Simulation summary

Mg7CdSi4 (P-43m) | GGA-PBEsol | unit cell volume 252.4 Å³ | number of formula units Z 1
ZnSc2TiO6 (R3) | DFT-LDA | cell volume V (hexagonal axes) 319.5 Å³ | number of formula units Z 3 | volume per atom 10.65 Å³
Hg3ZnSe2S2 (Pm) | PET-MAD-S 1.6 (machine-learned potential) | unit cell volume (8 atoms) 208.6 Å³
InB5P3Sb3 (P3m1) | r2SCAN meta-GGA | cell volume (Z = 1) 206.0 Å³
CsRbPdIBr5 (Imm2) | r2SCAN meta-GGA | unit cell volume 626.8 Å³ | number of formula units Z 2
Zn3STe2 (Imm2) | GGA-PBEsol | volume of the unit cell 296.6 Å³ | number of formula units Z 2
BaAg2SnS4 (I222) | GGA-PBE | unit-cell volume 417.6 Å³ | number of atoms in the cell 16
Pd4Au3Ag2In3 (P-3m1) | PET-OMat-S (machine-learned potential) | cell volume V 213.2 Å³ | number of formula units Z 1 | volume per atom 17.77 Å³
α-WO3 (P4/nmm) | GGA-PBEsol | unit cell volume (Z = 2) 111.5 Å³
In2TeSe (Cm) | MACE-MPA-0+D3(BJ) (machine-learned potential) (remark: doubtful: it relaxed to a cell whose proportions differ from the given one's by over 8%) | conventional cell volume 234.6 Å³ | number of formula units Z 2
AuAl (P2_13) | GGA-PBEsol | volume of the unit cell (8 atoms) 130.9 Å³
Ac5Pd2O12 (C2/m) | r2SCAN meta-GGA | conventional cell volume 633.8 Å³ | number of formula units Z 2 | volume per atom 16.68 Å³
PrTeF (P4/nmm) | SevenNet-l3i5 (machine-learned potential) | conventional cell volume 138.6 Å³ | number of formula units Z 2 | volume per atom 23.10 Å³
CeAlBO5 (C2/c) | r2SCAN meta-GGA | unit cell volume 315.2 Å³ | number of atoms in the cell 32
UV2O6 (P-31m) | r²SCAN+U | unit cell volume (9 atoms) 102.9 Å³
CdMg4O5 (I-4) | N12 | cell volume 246.2 Å³ | number of atoms in the cell 20
CsInTe2 (I-42d) | r2SCAN meta-GGA | unit-cell volume 709.8 Å³ | number of atoms in the cell 16
In2Ga3Al2Sb7 (R3m) | PET-MAD-S 1.6 (machine-learned potential) | unit cell volume (hexagonal axes) 1293 Å³ | number of formula units Z 3
Ca3Sn2Cu2As4 (P-3m1) | GGA-PBEsol | volume of the unit cell (Z = 1) 250.4 Å³ | volume per atom 22.77 Å³
Cd3Y6Al2In (Immm) | PET-OMat-S (machine-learned potential) | volume of the conventional unit cell (Z = 2) 610.1 Å³
Zn2Hg2SSe2Te (Amm2) | HSE06 hybrid DFT | unit-cell volume 427.9 Å³ | number of atoms in the cell 16
SrCaPb2TeS3 (Pm) | HSE06 hybrid DFT | unit-cell volume (8 atoms) 229.6 Å³
Cs2Np2O7 (Pbam) | r²SCAN+U | unit cell volume (22 atoms) 424.6 Å³ | volume per atom 19.30 Å³
C12H12Br2CdN2O2 (P-1) | r²SCAN+rVV10 | unit cell volume 313.1 Å³ | number of formula units Z 1